Computed values

Compound; Space group; Theory; Result
Pb₄IrPd₃La₂; P4mm, #99; PET-MAD-S 1.6 (machine-learned potential); "unit cell volume 239.8 Å³; number of formula units Z 1"
Ge₂SSe; Pmm2, #25; DFT (LDA); "cell volume V 80.95 Å³; number of atoms in the cell 4"
NbCaO₄; P-1, #2; DFT (r2SCAN); cell volume V (Z = 2) 170.0 Å³
SnSiO4; P-421m; DFT-PBEsol; "conventional cell volume 118.9 Å³; number of formula units Z 2"
ZrSSe; P21/m; r²SCAN+D3(BJ); "volume of the conventional unit cell 145.7 Å³; number of formula units Z 2"
Nb4Cu3Rh; Pmmm; PET-OMat-S (machine-learned potential); "unit cell volume 122.9 Å³; number of formula units Z 1"
Zr₃B₂C₂; R-3m, #166; DFT (r2SCAN); "cell volume (hexagonal axes) 250.1 Å³; number of formula units Z 3"
In3Nb2O4; R-3m; r²SCAN+rVV10; unit cell volume (hexagonal axes, 27 atoms) 402.0 Å³
Pd₃CoFe₂; P4/mmm, #123; DFT-PBEsol; conventional cell volume (Z = 1) 78.25 Å³
Co₄RhHf; F-43m, #216; DFT (r2SCAN); "unit-cell volume (24 atoms) 306.0 Å³; volume per atom 12.75 Å³"
SnZnY; P6₃/mmc, #194; r²SCAN+SOC; "unit cell volume 277.6 Å³; number of atoms in the cell 12"
Re2AlSi2; I4/mmm; DFT-PBE; "unit cell volume 135.9 Å³; number of atoms in the cell 10"
MnTeO₅; P2₁/c, #14; r²SCAN+U; "cell volume V (28 atoms) 290.6 Å³; volume per atom 10.38 Å³"
C₄Cl₆; R-3, #148; r²SCAN+rVV10; unit cell volume (hexagonal axes, 30 atoms) 639.9 Å³
AgInSiTe4; I-4; DFT (r2SCAN); "unit-cell volume 477.3 Å³; number of atoms in the cell 14"
indium; P6₃/mmc, #194; DFT-PBEsol; "conventional cell volume 102.5 Å³; number of atoms in the cell 4; volume per atom 25.62 Å³"
Fr₃SbTe₃; Pnma, #62; r²SCAN+D4; volume of the conventional unit cell (28 atoms) 1477 Å³
Y₄Sb₃Te; Cmmm, #65; PET-OMat-S (machine-learned potential); unit cell volume (Z = 2) 476.7 Å³
NbTe; Pmmn; r²SCAN+rVV10; "unit cell volume 92.64 Å³; number of atoms in the cell 4; volume per atom 23.16 Å³"
Ru₃TcCr₂Ge₂; Pmmm, #47; DFT-PBEsol; "unit-cell volume 209.4 Å³; number of formula units Z 2"
In₂NP; Pmn2₁, #31; r²SCAN+D4; unit cell volume (Z = 2) 159.0 Å³
Ca4N2BrI; R-3m; DFT (r2SCAN); "volume of the conventional unit cell (hexagonal axes) 517.3 Å³; number of formula units Z 3"
MoNbSe₄; Pm, #6; GFN1-xTB (tight binding); "unit cell volume (Z = 1) 109.7 Å³; volume per atom 18.29 Å³"
Ge₂C₃Si₃; P3m1, #156; rev-vdW-DF2; cell volume V (8 atoms) 113.1 Å³
Pb₂Hf; Cmcm, #63; DFT (LDA); "conventional cell volume 286.7 Å³; number of formula units Z 4"
Sr₃B₂N₄; Pm-3m, #221; DFT (r2SCAN); "cell volume V 445.0 Å³; number of atoms in the cell 27"
MnPbI₄; R-3m, #166; r²SCAN+rVV10; cell volume V (hexagonal axes, Z = 3) 676.1 Å³
Fe₂Ba₂NaN₃; C2/c, #15; DFT-PBEsol; "volume of the conventional unit cell (32 atoms) 548.7 Å³; volume per atom 17.15 Å³"
Ga₇P₂Bi₄Sb; R3m, #160; DFT-PBEsol; cell volume V (hexagonal axes, Z = 3) 1165 Å³
Nb₂ScSi₂; P4/mbm, #127; DFT-PBEsol; volume of the conventional unit cell (10 atoms) 161.1 Å³
BaSr2Te2S; C2/c; r²SCAN+D3(BJ)+SOC; cell volume V (24 atoms) 857.5 Å³
CoV; Pm-3m, #221; HSEsol; unit cell volume (Z = 1) 23.71 Å³